Q: What does WC give for Sr3MgSe4 (space group P4/mmm, no. 123)?
A: The hole mass (harmonic mean over directions) is 0.419 m_e.

Task: estimate the r²SCAN result for Ti6PdIn (space group Pm-3, no. 200).
Answer: formation energy -0.24 eV/atom

Task: estimate the Boltzmann equation in r2SCAN result for α-Al2O3 (temperature: 300, grain: 20).
Answer: mean lattice thermal conductivity at 300 K by the Boltzmann equation in r2SCAN 36.44 W/(m K), lattice thermal conductivity in its worst direction at 300 K by the Boltzmann equation in r2SCAN 35.30 W/(m K), ratio of the best direction's lattice thermal conductivity to the worst's at 300 K by the Boltzmann equation in r2SCAN 1.10, mean width of the phonons, as a share of their frequency, at 300 K by the Boltzmann equation in r2SCAN 0.72 %, share of the lattice thermal conductivity that is tunnelling between modes at 300 K by the Boltzmann equation in r2SCAN 1.68 % and mean lattice thermal conductivity in r2SCAN at 300 K in grains of 20 nm 12.8 W/(m K)
When Al2O3 (R-3c) is measured, the thermal conductivity is 40 W/(m K) (corundum).

Task: estimate the Boltzmann equation in r2SCAN+U, with Hg's mass set to 65 result for Hg4Fe2In3Cr3O16 (space group R-3m, no. 166) (temperature: 300, mass of: Hg, mass: 65.0).
Answer: mean width of the phonons, as a share of their frequency, at 300 K by the Boltzmann equation in r2SCAN+U, with one element's mass changed 2.09 %, share of the lattice thermal conductivity that is tunnelling between modes at 300 K by the Boltzmann equation in r2SCAN+U, with one element's mass changed 12.35 %, share of the heat-carrying phonons' scattering that is by four-phonon collisions at 300 K by the Boltzmann equation in r2SCAN+U, with one element's mass changed 10.9 % and free path beyond which half of the heat is carried at 300 K by the Boltzmann equation in r2SCAN+U, with one element's mass changed 30.2 nm

Task: estimate the r²SCAN result for YSc2Mg2 (space group Cmcm).
Answer: volume 25.4 Å³/atom

Task: estimate the r2SCAN+rVV10 result for Cu(111) grown on MgPSe3(0001).
Answer: shortest distance across 2.32 Å and interface dipole 0.0166 eV

Q: What does r2SCAN+rVV10 give for TaMoTe4 (space group Pm)?
A: The states at Fermi level with spin-orbit coupling is 0.55 per eV per atom.

Task: estimate the r2SCAN + SOC result for holes in CaAu2O4 (space group I41/a).
Answer: Seebeck coefficient at 300 K (doping 1e+18 per cm³) 604 μV/K, Seebeck coefficient at 300 K (doping 1e+19 per cm³) 408 μV/K, Seebeck coefficient at 300 K (doping 1e+20 per cm³) 228 μV/K and Seebeck coefficient at 300 K (doping 1e+21 per cm³) 130 μV/K

Q: What does r²SCAN give for 1T-VTe2 (space group P-3m1, no. 164)?
A: The density of states within about 0.2 eV of the Fermi level is 0.734 states/eV per atom, the mean Fermi velocity is 2.430 10⁵ m/s, the spin polarisation near the Fermi level is 73.75 % and the largest spin moment on one atom is 1.637 μB.

Task: estimate the r²SCAN result for Cu2CoSe4 (space group C2/m, no. 12).
Answer: reflectance (450 nm) 58 %, reflectance (550 nm) 65 %, reflectance (633 nm) 63 % and reflectance (650 nm) 63 %

Task: estimate the r²SCAN result for CaLa4Zn (space group P4/mmm, no. 123).
Answer: nearest neighbours (La–Zn) 3.25 Å, nearest neighbours (La–La) 3.64 Å and nearest neighbours (Ca–Ca) 3.81 Å

Q: What does r2SCAN+U give for CaMnO3 (space group R-3, no. 148)?
A: The density is 4.12 g/cm³ and the energy above competing phases is 52 meV/atom.

Q: What does PBEsol+DMFT give for WFe4 (space group Fmmm, no. 69)?
A: The largest lasting moment of a d shell in the paramagnet is 2.010 μB and the largest instantaneous moment of a d shell is 2.474 μB.

Task: estimate the HSE06 + SOC result for holes in Zr3O3N2 (space group Cm, no. 8).
Answer: highest power factor over relaxation time (300 K) 22 ×10¹⁰ W/(m K² s), highest power factor over relaxation time (600 K) 28 ×10¹⁰ W/(m K² s) and highest power factor over relaxation time (900 K) 28 ×10¹⁰ W/(m K² s)

Q: What does MACE-MPA-0 (machine-learned potential) give for MgHfZnGa (space group Pmmm) (+2.25% biaxial strain in the (010) plane, other dimensions held)?
A: The lowest optical phonon at the zone centre (negative if imaginary) is 96.39 cm⁻¹.

Q: What does HSE06 give for ZnAlON (space group P3m1, no. 156)?
A: The calculated least direct gap is 3.83 eV.